r2SCAN shifted to the HSE06 gap gives Sm2As4O9 (P-1) a RI (long-wavelength limit) of 1.94, an ε∞ of 3.77, a real refractive index (589 nm) of 1.98, a zero-frequency electronic birefringence Δn(0) of 0.064, an optical birefringence at 589 nm of 0.070 and an Abbe value of 31.
DFT (PBEsol) gives MgZn2F6 (P-31m) a volume of 11.2 Å³ per atom.
r2SCAN+rVV10 with HSE06 band edges predicts that Se on Cl's site in C13H11ClCuN3 (Cmc21) (in equilibrium with the phases into which the crystal would decompose) (remark: further charges may be stable) has a formation energy with the Fermi level at midgap of 0.01 eV.
HSE06 hybrid DFT gives Y2TaNbO8 (P2, monoclinic) a computed minimum vertical band gap of 5.412 eV and a median optical excitation energy of 9.985 eV.
HSE06 hybrid DFT gives a substitutional Pd impurity at the Ir site in YIrZn (Cmcm, orthorhombic) (substitution level 1/12) a DOS near EF (about ±0.4 eV) of 0.384 states/eV per atom.
r2SCAN+rVV10 gives InSI (Pmmn) a computed bandgap of 1.73 eV.
r2SCAN+rVV10 predicts that AgZnInS3 (Cm) has a lattice thermal conductivity along the most conductive direction at 300 K (BTE, r2SCAN) of 2.51 W m⁻¹ K⁻¹.
r2SCAN+rVV10 gives RbSrTmBr6 (P-31c, trigonal) (remark: 4f levels left out) a computed minimum direct band gap of 5.31 eV.
r2SCAN+rVV10 gives TeSe4 (Cc, monoclinic) a vacuum level shift ΔE_vac across the layer of 0.04 eV, a layer thickness d (between outermost atomic centres) of 3.80 Å, an interlayer d-spacing of the bulk of 6.56 Å and a nearest atom-pair distance across the interlayer gap of 3.30 Å.
r2SCAN+rVV10 gives CsPbBiCl6 (P312, trigonal) a hole effective mass (harmonic mean over directions) of 7.678 m₀.
HSE06+SOC gives Cu2BeSiTe4 (I-42m, tetragonal) a Seebeck coefficient S of the undoped material at 300 K of -118 μV K⁻¹, a Seebeck coefficient S of the undoped material at 600 K of -97 μV K⁻¹ and a Seebeck coefficient S of the undoped material at 900 K of -49 μV K⁻¹.
r2SCAN+U predicts that Mn3AsO8 (P6_3mc, hexagonal) has a manganese site moment of 2.96 μ_B.
r2SCAN meta-GGA gives Sr2TaP2 (C2/m) a ρ of 5.02 g/cm^3, a ΔE vs. competing phases of 231 meV atom⁻¹, an atomization energy per atom of 4.57 eV atom⁻¹ and a DOS at EF of 0.49 per eV per atom.
r2SCAN meta-GGA predicts that Ta2Zn3Ge (P6_3/mmc, hexagonal) has a bare intraband plasma frequency ħω_p of 3.47 eV, a lowest principal unscreened plasma frequency of 3.04 eV, a lowest plasmon frequency of 17.47 eV, an αs (opaque sample) of 44 %, a daylight transmission at 10 nm thickness of 20 % and a width of the hyperbolic region of 0.00 eV.
r2SCAN+U gives Sr2NiUO6 (P2_1/c, monoclinic) an E_above_hull of 23 meV atom⁻¹ and a ρ of 6.92 g/cm^3.
r2SCAN with HSE06's shift predicts that glassy Si26.4Y5.9B2.4O65.3 (remark: a learned potential made the glass) has a computed Tauc bandgap Eg of 6.647 eV and an optical constant n at 633 nm of 1.556.
r2SCAN meta-GGA gives Ba2CuO2Cl (R-3m, rhombohedral) a u_rms of Cl along c at 298 K of 0.122 Å and a u_rms,⊥c(Cl, 298 K) of 0.142 Å.
r2SCAN with HSE06 band edges predicts that a substitutional O impurity at the P site in magnesium silicon phosphide (Pna2_1, orthorhombic) (Wyckoff position 4a (0.05, 0.61, 0.36)) has a zero-phonon transition energy for electron capture by the q = +1 defect of 1.40 eV, a structural relaxation energy after a defect of charge +1 captures an electron of 0.49 eV, a mean phonon energy Eph for capture of an electron by the +1 charge state of 25 meV, a classical activation energy for non-radiative electron capture by a centre of charge +1 of 0.43 eV, a peak emission energy Eem for electron capture at charge +1 (if radiative) of 0.91 eV and a PL band width W(300 K) for electron capture by the +1 state of 0.39 eV.
r2SCAN meta-GGA predicts that CuHg3S4 (Pmn2_1, orthorhombic) has a Bader volume averaged over Cu sites of 13.5 Å³, a Bader volume averaged over Hg sites of 24.7 Å³ and a Bader volume averaged over S sites of 25.0 Å³.
r2SCAN meta-GGA predicts that NiRu3As4 (Pm, monoclinic) has a bare intraband plasma frequency ħω_p of 2.80 eV, a lowest principal unscreened plasma frequency of 2.09 eV, a lowest plasmon frequency of 22.07 eV, an αs (opaque sample) of 49 %, a daylight transmission at 10 nm thickness of 23 % and a width of the hyperbolic region of 0.00 eV.
HSE06 hybrid DFT gives Nb3SeI4Cl3 (P3m1) a computed bandgap of 1.59 eV.
HSE06 hybrid DFT gives red lead(110) (Pbam, orthorhombic) (outermost layer O, subsurface 2 Pb, from the bulk band edges) a surface electron affinity of 3.69 eV.
DSH predicts that a substitutional F impurity at the O site in Cs4RbCuO2Se (P4/mmm, tetragonal) (substitution level 1/8) (remark: doubtful: the k-mesh, or the interpolation on it, may be too coarse) has a total spin moment per cell of 1 μ_B.
r2SCAN meta-GGA predicts that RhAl5 (I4/mcm, tetragonal) has a unit-cell parameter a of 6.387 Å and a cell parameter along the c axis of 9.668 Å.
PET-OMat-S (machine-learned potential) gives Pt2B (Pnnm, orthorhombic) a frequency of the lowest Γ-point optical mode (negative values denote imaginary frequencies) of 73.40 cm-1.
r2SCAN meta-GGA predicts that MnCo2Al4 (R-3m, rhombohedral) has a ρλ product along the least favorable axis of 141 ×10⁻¹⁶ Ω m².
r2SCAN meta-GGA predicts that Sr2Fe2OSe2F2 (I4/mmm, tetragonal) has an energy offset ΔE to the next same-spin valence band of 0.19 eV.
r2SCAN+rVV10 predicts that Fr2KYI6 (Fm-3m, cubic) has a CBM effective mass of 1.40 m₀.
r2SCAN+SOC gives Hf2FeAg (P4/mmm, tetragonal) a Fe orbital magnetic moment (spin quantization axis along c) of 0.043 μ_B and a m_orb(Fe) for M ∥ a of 0.032 μ_B.
PET-MAD-S 1.6 (machine-learned potential) gives orthorhombic molybdenum monoboride (+1.6% uniaxial strain parallel to [010]) a strain-induced change in total energy of 2.595 meV atom⁻¹ and an applied uniaxial stress (σ > 0 for tension) of 4.862 GPa.
r2SCAN meta-GGA predicts that Ti2VPt (P42/mmc) has a volume of 15.1 Å³ per atom.
PET-OMat (a learned potential that was trained on PBE), at its own relaxed structure and not DFT's predicts that antifluorite rubidium sulfide (Fm-3m, cubic) has a heat of formation of -1.00 eV atom⁻¹. In experiments on it, the formation enthalpy is -365 kJ/mol (298 K).